Calculated properties

Formula, Functional, Local spin moment on Ti [μB], Local spin moment on Mn [μB]
TiMn₂ Laves phase, revPBE, 0.11, 0.80